crystal	space group	case	theory	remark	result	lab value
Ca2MgNAs	P4/mmm	-	HSE06 hybrid DFT	-	mean atomic volume 19.2 A^3/atom	-
ordered Hf1.5Zr0.5Ni	Cmcm, No. 63	-	r2SCAN meta-GGA	-	width of the photon-energy range with hyperbolic dispersion 0.00 eV; mean ε2 over 800–2500 nm (interband only, no Drude term) 67	-
AsCd2Cl	I-42d, No. 122	-	HISS	-	lowest Γ-point phonon frequency excluding acoustic modes (imaginary reported as negative) 30.65 cm⁻¹	-
PdF2-type CoF2	-	600 K	r²SCAN+U	-	phonon thermal conductivity 3.0 W/m·K; lattice thermal conductivity without isotope scattering 3.0 W/m·K; lattice thermal conductivity of a polycrystal with 100 nm grains 2.7 W/m·K; lattice component of thermal diffusivity 0.80 mm²/s; ρc_v 3.70 MJ/(m³ K); C_v-weighted anharmonic phonon linewidth as % of frequency 6.9	-
AsSbSnZn	Cc, No. 9	-	r²SCAN+rVV10	-	elastic stiffness constant C46 -0.5 GPa	-
γ-BiB3O6	P21/c	B vacancy, site 4e at 0.32 0.66 0.79, in the growth that favours it most	r²SCAN with HSE06 band edges	-	energy of formation for net charge +3 with the electron chemical potential at the VBM 2.21 eV; energy of formation for net charge +2 with the electron chemical potential at the VBM 3.00 eV; energy of formation for net charge +1 with the electron chemical potential at the VBM 3.75 eV; energy of formation for net charge 0 with the electron chemical potential at the VBM 5.24 eV; energy of formation for net charge -2 with the electron chemical potential at the VBM 8.41 eV; energy of formation for net charge -3 with the electron chemical potential at the VBM 9.97 eV	-
AcF8HgK2	P-1, No. 2	-	r2SCAN meta-GGA	-	300 K effective density of valence-band states N_V 1.1e+21 cm⁻³; separation of the two highest valence bands in the VBM spin channel 0.24 eV; ΔE to VB top of opposite spin 0.16 eV	-
AgCl6NaNp	P-31c, No. 163	-	r²SCAN+U	-	hull distance 5 meV per atom; density 3.99 g/cm³	-
La3Y3P2As4	C2	-1.5% uniaxial strain along [010]	r2SCAN meta-GGA	-	maximum first-shell As–neighbour separation r_max 3.055 Å; average Poisson strain 0.384 %	-
Al8Pt3Sc3	C2/m, No. 12	-	r2SCAN meta-GGA	-	modulus of elasticity in shear 51.6 GPa; Young modulus 136 GPa; transverse contraction ratio 0.31; density 6.58 g/cm³; bulk modulus B 117 GPa; universal elastic anisotropy index 1.2	-
CaCo2Ge2	I4/mmm, No. 139	-	r²SCAN+DMFT at 600 K with a fixed double counting, paramagnetic	-	band gap of the paramagnetic state from DMFT 0.0 eV; DMFT mass enhancement 1.27; Sommerfeld constant per formula unit calculated within DMFT 5.3 mJ/(mol K²); highest DMFT-calculated instantaneous local moment along the quantization axis 1.38 μB; largest PM-state long-lived site magnetic moment along one axis calculated with DMFT 0.06 μB	-
CuInSe2	P3m1, No. 156	-	r²SCAN+rVV10	-	Drude plasma energy ħΩ_p 0.72 eV; Fermi velocity v_F (rms) 2.01 ×10⁵ m/s; resistivity–mean free path product (ρλ) 219 ×10⁻¹⁶ Ω m²; ω_p,min 0.63 eV; maximum plasma energy ħω_p 0.76 eV; ρλ product along the best axis 186 ×10⁻¹⁶ Ω m²	-
Sr2ScSbO6	P21/c	-	r2SCAN meta-GGA	-	average self-force constant of Sr 105 N/m; average self-force constant of Sc 267 N/m; average self-force constant of Sb 616 N/m; average self-force constant of O 192 N/m	-
AsNbSi	P4/nmm, No. 129	holes	HSE06+SOC	-	Seebeck coefficient (1e+18 cm⁻³ doping, 300 K) 2 μV K⁻¹; Seebeck coefficient (1e+19 cm⁻³ doping, 300 K) 3 μV K⁻¹; Seebeck coefficient (1e+20 cm⁻³ doping, 300 K) 7 μV K⁻¹; Seebeck coefficient (1e+21 cm⁻³ doping, 300 K) 13 μV K⁻¹	-
IKO6Pt	P312, No. 149	-	r2SCAN meta-GGA	-	mean atomic volume 15.6 A^3/atom	-
Cd8Te7S	F-43m	-	r²SCAN+rVV10	-	E_f -0.54 eV atom⁻¹	-
Bi2O8Sb4Se	P-1, No. 2	-	HSE06 hybrid DFT	-	E_f -1.09 eV atom⁻¹	-
CuCrO2	P63/mmc	spins up-up-down-down	DFT (PBEsol)	-	calculated band-gap energy 1.03 eV	CuCrO2 (R-3m): band gap = 3.2 eV
Pd14AgSb	P4/mmm	-	r2SCAN meta-GGA	-	maximum ρλ over the transport axes 11.6 ×10⁻¹⁶ Ω m²	-
Ag2CuF6Sr	P21/c, No. 14	-	r²SCAN+U	-	magnetic moment per atom 0.10 μ_B/atom	-
O15Rh5Sr6	R32, No. 155	-	r2SCAN meta-GGA	-	largest sphere-integrated spin magnetic moment 0.49 μB	-
AsO5V	P4/n, No. 85	-	HSE06 hybrid DFT	-	calculated band-gap energy 3.79 eV	-
ordered SnCd2Se1.5Te1.5	Cm, No. 8	-	HSE06 hybrid DFT	-	calculated E_g (direct) 1.418 eV; harmonic mean of the directional hole effective masses 0.540 m_e	-
Sr2TiO4(001) [I4/mmm] deposited on Bi2OS2(001) [P4/nmm]	-	-	r²SCAN+rVV10 with HSE06 band edges	-	hole barrier from Sr2TiO4 into Bi2OS2 -1.29 eV	-
ZrNbN3	Pnma	-	HSE06 hybrid DFT	-	calculated band-gap energy 0.48 eV	-
Cu3O4V	I-42m, No. 121	-	r²SCAN+U+rVV10	-	mean atomic volume 11.6 A^3/atom	-
monoclinic HfO2	-	(11-1) surface plane, top layer O, then O and O	r2SCAN meta-GGA	-	surface energy 1.26 J/m^2	-
zinc-blende SZn	F-43m, No. 216	[110], [001] shear strain component = +2.25%	r2SCAN meta-GGA	-	calculated E_g (direct) 2.634 eV	unstrained SZn (cubic, F-43m): band gap = 3.67 eV (298 K)
film of Bi2Ru2O7(110) [Fd-3m] on InGaAs2(100) [P-4m2] [zincblende (110)]	-	-	r²SCAN+rVV10 with HSE06 band edges	this method failed a lab check: a barrier's change between two metals on one substrate	Φ_Bn 0.01 eV; Φ_Bp 0.55 eV	-
Ac2BaO5Zn	I4/mcm, No. 140	-	r2SCAN meta-GGA	-	mean atomic volume 16.5 A^3/atom	-
InPSc3	Pm-3m, No. 221	-	r2SCAN meta-GGA	-	interband contribution to ε_2 at 0.5 eV 4.9; interband contribution to ε_2 at 0.75 eV 5.9; interband contribution to ε_2 at 1 eV 18; interband contribution to ε_2 at 1.25 eV 18; interband contribution to ε_2 at 1.5 eV 27; interband contribution to ε_2 at 2 eV 30	-
CaGdO2	R-3m	-	Meep, on r²SCAN	-	dense-line contrast of the mask 99.9 %; two-pitch best-focus delta of the mask 15.3 nm	-